DFT results

Q: What does r²SCAN+rVV10 give for Ga₂Mg₂Te₅ in P-3m1, no. 164?
A: The average partial charge on magnesium by Bader partitioning is 1.64 e, the average partial charge on gallium by Bader partitioning is 0.70 e and the average partial charge on tellurium by Bader partitioning is -0.94 e.

Task: estimate the r2SCAN meta-GGA result for Zn₂Co₃Fe in Cmmm, no. 65.
Answer: average partial charge on iron by Bader partitioning 0.31 e, average partial charge on cobalt by Bader partitioning -0.16 e and average partial charge on zinc by Bader partitioning 0.08 e

Q: What does r2SCAN meta-GGA give for GaNaTeO₅ in C2/c, no. 15?
A: The average partial charge on sodium by Bader partitioning is 0.90 e, the average partial charge on gallium by Bader partitioning is 1.99 e, the average partial charge on tellurium by Bader partitioning is 3.52 e and the average partial charge on oxygen by Bader partitioning is -1.28 e.

Task: estimate the r²SCAN+rVV10 result for C11H18INO in P-1.
Answer: average partial charge on carbon by Bader partitioning 0.09 e, average partial charge on hydrogen by Bader partitioning 0.11 e, average partial charge on oxygen by Bader partitioning -1.17 e, average partial charge on nitrogen by Bader partitioning -1.06 e and average partial charge on iodine by Bader partitioning -0.71 e

Task: estimate the r²SCAN+rVV10 result for Bi₄NiPa₂ in P-4m2, no. 115.
Answer: average partial charge on protactinium by Bader partitioning 1.54 e, average partial charge on nickel by Bader partitioning -0.58 e and average partial charge on bismuth by Bader partitioning -0.63 e

Q: What does r2SCAN meta-GGA give for Sc6Ru5Cu in Immm?
A: The average partial charge on scandium by Bader partitioning is 1.48 e, the average partial charge on ruthenium by Bader partitioning is -1.58 e and the average partial charge on copper by Bader partitioning is -1.01 e.

Task: estimate the r2SCAN meta-GGA result for IrRhMgO₆ in P-31c, no. 163.
Answer: average partial charge on magnesium by Bader partitioning 1.75 e, average partial charge on rhodium by Bader partitioning 1.73 e, average partial charge on iridium by Bader partitioning 2.15 e and average partial charge on oxygen by Bader partitioning -0.94 e

Q: What does r2SCAN meta-GGA give for PtPd₈Ge₂ in C2/m, no. 12?
A: The average partial charge on palladium by Bader partitioning is -0.11 e, the average partial charge on platinum by Bader partitioning is -0.29 e and the average partial charge on germanium by Bader partitioning is 0.58 e.

Task: estimate the r²SCAN+rVV10 result for C₆H₁₆Cl₂P₂Sn in P-1, no. 2.
Answer: average partial charge on tin by Bader partitioning 0.99 e, average partial charge on carbon by Bader partitioning -0.68 e, average partial charge on phosphorus by Bader partitioning 1.73 e, average partial charge on hydrogen by Bader partitioning 0.07 e and average partial charge on chlorine by Bader partitioning -0.74 e

Q: What does r2SCAN meta-GGA give for Ir₃RhK₄S₈ in R-3m, no. 166?
A: The average partial charge on potassium by Bader partitioning is 0.79 e, the average partial charge on rhodium by Bader partitioning is 0.58 e, the average partial charge on iridium by Bader partitioning is 0.56 e and the average partial charge on sulfur by Bader partitioning is -0.68 e.

Q: What does r2SCAN meta-GGA give for In₃ZnY₂ in Pmm2, no. 25?
A: The average partial charge on yttrium by Bader partitioning is 1.47 e, the average partial charge on zinc by Bader partitioning is -0.57 e and the average partial charge on indium by Bader partitioning is -0.79 e.

Q: What does r²SCAN+rVV10 give for C30H36S4 in P-1?
A: The average partial charge on carbon by Bader partitioning is -0.05 e, the average partial charge on hydrogen by Bader partitioning is 0.02 e and the average partial charge on sulfur by Bader partitioning is 0.21 e.